Crystal; Space group; Theory; Result
Ti3Pd2; P4/mmm; r2SCAN; "shear modulus G 56 GPa; modulus of elasticity in tension 149 GPa"
VFePt2; Pmmn; r2SCAN; "shear modulus G 102 GPa; modulus of elasticity in tension 263 GPa; lateral contraction ratio ν 0.29; theoretical density 14.7 g/cm^3; modulus of hydrostatic compression 208 GPa; universal elastic anisotropy index 0.43"
rhombohedral SnInTe; R-3m, #166; r²SCAN+rVV10; "shear modulus G 15 GPa; modulus of elasticity in tension 38 GPa"
defect chalcopyrite CdAl2Te4; I-4; r²SCAN+rVV10; "shear modulus G 18 GPa; modulus of elasticity in tension 46 GPa"
tetragonal NiTa4Si; I422, #97; r2SCAN; "shear modulus G 133 GPa; modulus of elasticity in tension 335 GPa; lateral contraction ratio ν 0.26; theoretical density 14.2 g/cm^3; modulus of hydrostatic compression 232 GPa; universal elastic anisotropy index 0.05"
Ta4Nb3; R-3m; r2SCAN; "shear modulus G 54.0 GPa; modulus of elasticity in tension 148 GPa; lateral contraction ratio ν 0.37; theoretical density 13.2 g/cm^3; modulus of hydrostatic compression 191 GPa; universal elastic anisotropy index 0.02"
Ba2MnUO6; Fm-3m; r²SCAN+U; "shear modulus G 55.3 GPa; modulus of elasticity in tension 143 GPa; lateral contraction ratio ν 0.29; theoretical density 7.22 g/cm^3; modulus of hydrostatic compression 115 GPa; universal elastic anisotropy index 0.04"
triclinic C20H20Cl2N4PtS4; P-1, #2; r²SCAN+rVV10; "shear modulus G 4.2 GPa; modulus of elasticity in tension 11.3 GPa; lateral contraction ratio ν 0.34; theoretical density 1.99 g/cm^3; modulus of hydrostatic compression 11.4 GPa; universal elastic anisotropy index 6.9"
tetragonal ZnCu5Mg2; P4/mmm, #123; r2SCAN; "shear modulus G 34.2 GPa; modulus of elasticity in tension 92.8 GPa; lateral contraction ratio ν 0.36; theoretical density 6.77 g/cm^3; modulus of hydrostatic compression 107 GPa; universal elastic anisotropy index 9.7"
triclinic C26H24MnN6O2S2; P-1, #2; r²SCAN+rVV10; "shear modulus G 7.0 GPa; modulus of elasticity in tension 18.1 GPa; lateral contraction ratio ν 0.30; theoretical density 1.60 g/cm^3; modulus of hydrostatic compression 13.7 GPa; universal elastic anisotropy index 2.7"
tetragonal Y4N3; I4/mmm, #139; r2SCAN; "shear modulus G 96.1 GPa; modulus of elasticity in tension 232 GPa; lateral contraction ratio ν 0.21; theoretical density 5.56 g/cm^3; modulus of hydrostatic compression 131 GPa; universal elastic anisotropy index 0.00"
CoSn2O5; Cmcm; r²SCAN+U; "shear modulus G 62.3 GPa; modulus of elasticity in tension 166 GPa; lateral contraction ratio ν 0.33; theoretical density 5.98 g/cm^3; modulus of hydrostatic compression 161 GPa; universal elastic anisotropy index 0.51"
tetragonal lead metatantalate; P4/mmm, #123; r2SCAN; "shear modulus G 96 GPa; modulus of elasticity in tension 250 GPa"
cubic AlRuCoHf; F-43m, #216; r2SCAN; "shear modulus G 120 GPa; modulus of elasticity in tension 300 GPa; lateral contraction ratio ν 0.25; theoretical density 10.6 g/cm^3; modulus of hydrostatic compression 204 GPa; universal elastic anisotropy index 0.01"
SrAl3(BO3)4; R32; r2SCAN; "shear modulus G 80.8 GPa; modulus of elasticity in tension 210 GPa; lateral contraction ratio ν 0.30; theoretical density 3.58 g/cm^3; modulus of hydrostatic compression 167 GPa; universal elastic anisotropy index 0.61"
monoclinic ZnCoLa3; C2/m, #12; r2SCAN; "shear modulus G 15.0 GPa; modulus of elasticity in tension 40.0 GPa; lateral contraction ratio ν 0.33; theoretical density 6.73 g/cm^3; modulus of hydrostatic compression 39.2 GPa; universal elastic anisotropy index 1.2"
tetragonal Al3Fe4Nb; P4/mmm, #123; r2SCAN; "shear modulus G 68.2 GPa; modulus of elasticity in tension 175 GPa; lateral contraction ratio ν 0.28; theoretical density 6.36 g/cm^3; modulus of hydrostatic compression 133 GPa; universal elastic anisotropy index 3.1"
Mn2CoGe; P4/mmm; r2SCAN; "shear modulus G 64.5 GPa; modulus of elasticity in tension 167 GPa; lateral contraction ratio ν 0.29; theoretical density 7.52 g/cm^3; modulus of hydrostatic compression 132 GPa; universal elastic anisotropy index 2.8"
Ca2RhPd3Sn4; P-4m2; r2SCAN; "shear modulus G 21.3 GPa; modulus of elasticity in tension 59.1 GPa; lateral contraction ratio ν 0.39; theoretical density 7.41 g/cm^3; modulus of hydrostatic compression 82.3 GPa; universal elastic anisotropy index 0.47"
tetragonal Be7C2N2; P-4m2, #115; r2SCAN; "shear modulus G 211 GPa; modulus of elasticity in tension 474 GPa"
orthorhombic Cu3Ca4Si; Pmm2, #25; r2SCAN; "shear modulus G 23.1 GPa; modulus of elasticity in tension 58.8 GPa; lateral contraction ratio ν 0.27; theoretical density 3.28 g/cm^3; modulus of hydrostatic compression 42.9 GPa; universal elastic anisotropy index 0.42"
cubic GaNiGe; F-43m, #216; r2SCAN; "shear modulus G 45.5 GPa; modulus of elasticity in tension 121 GPa; lateral contraction ratio ν 0.33; theoretical density 7.51 g/cm^3; modulus of hydrostatic compression 120 GPa; universal elastic anisotropy index 0.15"
cubic Rh3GdC; Pm-3m, #221; r2SCAN; "shear modulus G 75.2 GPa; modulus of elasticity in tension 201 GPa; lateral contraction ratio ν 0.34; theoretical density 11 g/cm^3; modulus of hydrostatic compression 210 GPa; universal elastic anisotropy index 0.00"
rhombohedral calcium hexafluorosilicate; R-3, #148; r2SCAN; "shear modulus G 20 GPa; modulus of elasticity in tension 38 GPa"
hexagonal SnZr2; P-62m, #189; r2SCAN; "shear modulus G 54 GPa; modulus of elasticity in tension 140 GPa"
hexagonal Zn3Mg3Sr; P63/m, #176; r2SCAN; "shear modulus G 12.2 GPa; modulus of elasticity in tension 33.0 GPa; lateral contraction ratio ν 0.35; theoretical density 3.83 g/cm^3; modulus of hydrostatic compression 34.5 GPa; universal elastic anisotropy index 1.7"
tetragonal Au8Mn; I4/mmm, #139; r2SCAN; "shear modulus G 16.9 GPa; modulus of elasticity in tension 48.8 GPa; lateral contraction ratio ν 0.44; theoretical density 17.4 g/cm^3; modulus of hydrostatic compression 147 GPa; universal elastic anisotropy index 1.0"
Y2PtZn16; R3m; r2SCAN; "shear modulus G 51.7 GPa; modulus of elasticity in tension 132 GPa; lateral contraction ratio ν 0.28; theoretical density 8.01 g/cm^3; modulus of hydrostatic compression 100 GPa; universal elastic anisotropy index 0.10"
Co2RhSe4; P-1; r2SCAN; "shear modulus G 50.5 GPa; modulus of elasticity in tension 127 GPa; lateral contraction ratio ν 0.26; theoretical density 7.25 g/cm^3; modulus of hydrostatic compression 86.4 GPa; universal elastic anisotropy index 0.73"
hexagonal AuAgCa2P2; P-6m2, #187; r2SCAN; "shear modulus G 38.5 GPa; modulus of elasticity in tension 98.2 GPa; lateral contraction ratio ν 0.28; theoretical density 5.94 g/cm^3; modulus of hydrostatic compression 67.4 GPa; universal elastic anisotropy index 0.49"
monoclinic AuCuSe2S2; P21/m, #11; r2SCAN; "shear modulus G 25.6 GPa; modulus of elasticity in tension 64.2 GPa; lateral contraction ratio ν 0.25; theoretical density 6.37 g/cm^3; modulus of hydrostatic compression 35.1 GPa; universal elastic anisotropy index 2.3"
hexagonal Ta3AsSe2; P-62m, #189; PBEsol; "shear modulus G 97 GPa; modulus of elasticity in tension 247 GPa"